Calculated properties

| Crystal | Space group | Functional | Result | lab value |
|---|---|---|---|---|
| Ce₂ThN₃ | P3̄m1 | r²SCAN | formation energy relative to the convex hull 4 meV per atom; cohesive energy 6.43 eV per atom; electronic density of states at the Fermi level N(E_F) 0.75 per eV per atom; unenhanced Sommerfeld coefficient γ 10.62 mJ/(mol K²); D_calc 9.07 g/cm³; ΔH_f (incl. SOC) -1.724 eV per atom | - |
| AuBi | Fm-3m | r2SCAN+rVV10 | formation energy relative to the convex hull 34 meV per atom; cohesive energy 3.15 eV per atom; electronic density of states at the Fermi level N(E_F) 0.46 per eV per atom; unenhanced Sommerfeld coefficient γ 2.20 mJ/(mol K²); D_calc 13.48 g/cm³; ΔH_f (incl. SOC) 0.085 eV per atom | - |
| CuAl | Pnma | r²SCAN | formation energy relative to the convex hull 31 meV per atom; cohesive energy 3.95 eV per atom; electronic density of states at the Fermi level N(E_F) 0.21 per eV per atom; unenhanced Sommerfeld coefficient γ 0.96 mJ/(mol K²); D_calc 5.65 g/cm³ | CuAl (body-centered orthorhombic): density 5.13 g/cm³ |
| SrSn3Se4 | Cmmm | r2SCAN+rVV10 | formation energy relative to the convex hull 63 meV per atom; cohesive energy 3.79 eV per atom; electronic density of states at the Fermi level N(E_F) 0.002 per eV per atom; unenhanced Sommerfeld coefficient γ 0.040 mJ/(mol K²); D_calc 5.63 g/cm³; ΔH_f (incl. SOC) -0.884 eV per atom | - |
| SrPdPtP | Imm2 | r²SCAN | formation energy relative to the convex hull 102 meV per atom; cohesive energy 4.67 eV per atom; electronic density of states at the Fermi level N(E_F) 0.33 per eV per atom; unenhanced Sommerfeld coefficient γ 3.12 mJ/(mol K²); D_calc 8.30 g/cm³; ΔH_f (incl. SOC) -0.905 eV per atom | - |
| CaScAl₂ | P4/mmm | r²SCAN | formation energy relative to the convex hull 69 meV per atom; cohesive energy 3.66 eV per atom; electronic density of states at the Fermi level N(E_F) 0.48 per eV per atom; unenhanced Sommerfeld coefficient γ 4.52 mJ/(mol K²); D_calc 2.61 g/cm³ | - |
| KEuCu₂Te₄ | P4mm | r2SCAN+rVV10 | formation energy relative to the convex hull 23 meV per atom; cohesive energy 3.49 eV per atom; electronic density of states at the Fermi level N(E_F) 0.48 per eV per atom; unenhanced Sommerfeld coefficient γ 9.12 mJ/(mol K²); D_calc 6.41 g/cm³; ΔH_f (incl. SOC) -0.789 eV per atom | - |
| Ba₂Pd₃Sn₄Bi | P4̄m2 | r²SCAN | formation energy relative to the convex hull 105 meV per atom; cohesive energy 3.79 eV per atom; electronic density of states at the Fermi level N(E_F) 0.45 per eV per atom; unenhanced Sommerfeld coefficient γ 10.7 mJ/(mol K²); D_calc 8.03 g/cm³; ΔH_f (incl. SOC) -0.613 eV per atom | - |
| Hf₃NiPt₂GaAl₂ | Amm2 | r²SCAN | formation energy relative to the convex hull 17 meV per atom; cohesive energy 5.97 eV per atom; electronic density of states at the Fermi level N(E_F) 0.20 per eV per atom; unenhanced Sommerfeld coefficient γ 4.14 mJ/(mol K²); D_calc 12.25 g/cm³; ΔH_f (incl. SOC) -0.957 eV per atom | - |
| Ba₁₂Pd₅In | Immm | r²SCAN | formation energy relative to the convex hull 44 meV per atom; cohesive energy 3.04 eV per atom; electronic density of states at the Fermi level N(E_F) 0.72 per eV per atom; unenhanced Sommerfeld coefficient γ 30.4 mJ/(mol K²); D_calc 5.17 g/cm³ | - |
| ScReGe₂ | Pbam | r²SCAN | formation energy relative to the convex hull 0.0 meV per atom; cohesive energy 5.34 eV per atom; electronic density of states at the Fermi level N(E_F) 0.28 per eV per atom; unenhanced Sommerfeld coefficient γ 2.64 mJ/(mol K²); D_calc 9.42 g/cm³; ΔH_f (incl. SOC) -0.492 eV per atom | - |
| ZrTa₃Ru₄ | Pmmm | r²SCAN | formation energy relative to the convex hull 76 meV per atom; cohesive energy 7.27 eV per atom; electronic density of states at the Fermi level N(E_F) 0.76 per eV per atom; unenhanced Sommerfeld coefficient γ 14.24 mJ/(mol K²); D_calc 13.35 g/cm³; ΔH_f (incl. SOC) -0.434 eV per atom | - |
| LuCrB4 | Pbam | r²SCAN | formation energy relative to the convex hull 0.0 meV per atom; cohesive energy 6.16 eV per atom; electronic density of states at the Fermi level N(E_F) 0.03 per eV per atom; unenhanced Sommerfeld coefficient γ 0.48 mJ/(mol K²); D_calc 7.95 g/cm³ | - |
| BaCoSn | P4/nmm | r2SCAN+rVV10 | formation energy relative to the convex hull 304 meV per atom; cohesive energy 3.84 eV per atom; electronic density of states at the Fermi level N(E_F) 0.66 per eV per atom; unenhanced Sommerfeld coefficient γ 4.65 mJ/(mol K²); D_calc 6.22 g/cm³; ΔH_f (incl. SOC) -0.277 eV per atom | - |
| Fe₄Pd₇Pt | P1̄ | r²SCAN | formation energy relative to the convex hull 63 meV per atom; cohesive energy 4.55 eV per atom; electronic density of states at the Fermi level N(E_F) 0.68 per eV per atom; unenhanced Sommerfeld coefficient γ 19.3 mJ/(mol K²); D_calc 11.3 g/cm³; ΔH_f (incl. SOC) -0.124 eV per atom | - |
| ScZr₂Ag | P4mm | r²SCAN | formation energy relative to the convex hull 50 meV per atom; cohesive energy 4.65 eV per atom; electronic density of states at the Fermi level N(E_F) 0.75 per eV per atom; unenhanced Sommerfeld coefficient γ 7.04 mJ/(mol K²); D_calc 6.37 g/cm³ | - |